Computed values

When monoclinic CsSnH2Br [Cm] is calculated with HSE, the wavenumber of the lowest-lying optical phonon at the Brillouin zone centre (negative if imaginary) is 32.73 cm⁻¹. When monoclinic C6H3Cl3O [P21/c] is calculated with r²SCAN+rVV10, the average QTAIM atomic volume of C is 9.3 Å3, the average QTAIM atomic volume of H is 4.8 Å3, the average QTAIM atomic volume of O is 15.5 Å3 and the average QTAIM atomic volume of Cl is 28.8 Å3. When conduction electrons in trigonal AlGeP [P3m1] is calculated with HSE06 + SOC, the Seebeck coefficient at 900 K and a carrier concentration of 1e+18 cm⁻³ is -659 uV/K, the Seebeck coefficient at 900 K and a carrier concentration of 1e+19 cm⁻³ is -465 uV/K, the Seebeck coefficient at 900 K and a carrier concentration of 1e+20 cm⁻³ is -272 uV/K and the Seebeck coefficient at 900 K and a carrier concentration of 1e+21 cm⁻³ is -115 uV/K. We ran r²SCAN+rVV10 on rhombohedral KLi2LaCl6 [R3] and found that its K 3p electron count per atom (filled states) is 6.0, its occupied K 3p band center relative to the valence band maximum is -10.90 eV, its La 5d electron count per atom (filled states) is 1.5, its La 4f electron count per atom (filled states) is 0.2, its occupied La 4f band center relative to the valence band maximum is -0.85 eV and its Cl 3p electron count per atom (filled states) is 5.6.